Simulation summary

FeB (iron boride) (I4_1/amd) by r²SCAN => cell volume (Z = 8) 130.6 Å³
InAlN2 (P3m1) by PBE => unit cell volume 52.91 Å³, number of formula units Z 1
Ca5VO6 (calcium vanadium oxide) (C2/m) by AM05 (remark: not the ground state) => unit cell volume 307.0 Å³, number of atoms in the cell 24
TlV6S8 (thallium vanadium sulfide) (P-3) by r²SCAN => volume of the unit cell 264.3 Å³, number of atoms in the cell 15
Nb-V-Al compound NbVAl (Imma) by r²SCAN => unit-cell volume 186.8 Å³, number of atoms in the cell 12, volume per atom 15.56 Å³
GeSi3 (R3m) by r2SCAN50 => conventional cell volume (hexagonal axes) 241.7 Å³, number of formula units Z 3
Rh-Ta-Ga compound Rh2TaGa (I4/mmm) by r²SCAN => volume of the conventional unit cell 117.3 Å³, number of formula units Z 2
AgLaOSe (P4/nmm) by r2SCAN+D3(BJ)-ATM => unit cell volume (8 atoms) 158.4 Å³, volume per atom 19.80 Å³
Zn2Si (Fm-3m) by r²SCAN => conventional cell volume (12 atoms) 199.2 Å³
ordered Ta1.5Nb2.5N3 (Amm2) by HSE06 => unit cell volume 326.4 Å³, number of atoms in the cell 28
cubic AsBaPt by PBEsol => conventional cell volume 303.2 Å³, number of formula units Z 4
skutterudite IrSb3 by HSE06 => unit cell volume (32 atoms) 798.1 Å³